First-principles data

| Formula | Symmetry | Functional | Result | expt. |
|---|---|---|---|---|
| tetragonal ScHf₂Sb | I4̄, No. 82 | r2SCAN meta-GGA | shear modulus 52 GPa; Young's modulus 133 GPa | - |
| monoclinic NiPd₂Te₄ | C2/m, No. 12 | r2SCAN meta-GGA | shear modulus 27.8 GPa; Young's modulus 75.2 GPa; Poisson's ratio (μ) 0.35; ρ_calc 8.33 g/cm^3; bulk modulus −V(∂P/∂V) 83.0 GPa; A^U 0.66 | - |
| tetragonal La₅BiAs₄ | I4/mmm, No. 139 | r2SCAN+rVV10 | shear modulus 40.8 GPa; Young's modulus 102 GPa; Poisson's ratio (μ) 0.25; ρ_calc 6.48 g/cm^3; bulk modulus −V(∂P/∂V) 66.5 GPa; A^U 0.95 | - |
| Ba3SrMg4 | P4/mmm | r2SCAN meta-GGA | shear modulus 11.4 GPa; Young's modulus 28.0 GPa; Poisson's ratio (μ) 0.23; ρ_calc 3.04 g/cm^3; bulk modulus −V(∂P/∂V) 17.4 GPa; A^U 2.0 | - |
| orthorhombic NaAlO₂ | Pnma, No. 62 | r2SCAN+rVV10 | shear modulus 49 GPa; Young's modulus 126 GPa | - |
| tetragonal Y₈Sn₅Sb | I4̄, No. 82 | r2SCAN meta-GGA | shear modulus 36.1 GPa; Young's modulus 91.4 GPa; Poisson's ratio (μ) 0.26; ρ_calc 5.92 g/cm^3; bulk modulus −V(∂P/∂V) 64.5 GPa; A^U 0.24 | - |
| monoclinic Y₈RhPd₂ | C2/m, No. 12 | r2SCAN meta-GGA | shear modulus 21.0 GPa; Young's modulus 56.3 GPa; Poisson's ratio (μ) 0.34; ρ_calc 5.91 g/cm^3; bulk modulus −V(∂P/∂V) 58.5 GPa; A^U 0.98 | - |
| tetragonal La₂Cu₃ZnGa₄ | P4̄m2, No. 115 | r2SCAN meta-GGA | shear modulus 45.8 GPa; Young's modulus 117 GPa; Poisson's ratio (μ) 0.28; ρ_calc 7.26 g/cm^3; bulk modulus −V(∂P/∂V) 90.5 GPa; A^U 0.66 | - |
| orthorhombic GeF₂ | Pnma, No. 62 | r2SCAN+rVV10 | shear modulus 14.2 GPa; Young's modulus 34.5 GPa; Poisson's ratio (μ) 0.21; ρ_calc 3.97 g/cm^3; bulk modulus −V(∂P/∂V) 18.9 GPa; A^U 0.49 | GeF2 (orthorhombic, P212121): density = 3.64 g/cm³ (298 K) |
| triclinic C₁₀H₇Cl₂NO | P1̄, No. 2 | r2SCAN+rVV10 | shear modulus 6.0 GPa; Young's modulus 15.6 GPa; Poisson's ratio (μ) 0.30; ρ_calc 1.69 g/cm^3; bulk modulus −V(∂P/∂V) 12.5 GPa; A^U 2.7 | - |
| MgZrAu4 | Cmmm | r2SCAN meta-GGA | shear modulus 46.1 GPa; Young's modulus 124 GPa; Poisson's ratio (μ) 0.35; ρ_calc 13.8 g/cm^3; bulk modulus −V(∂P/∂V) 136 GPa; A^U 2.2 | - |
| Ba3PN | Pmc21 | r2SCAN+rVV10 | shear modulus 11.1 GPa; Young's modulus 29.8 GPa; Poisson's ratio (μ) 0.34; ρ_calc 4.92 g/cm^3; bulk modulus −V(∂P/∂V) 26.3 GPa; A^U 2.6 | - |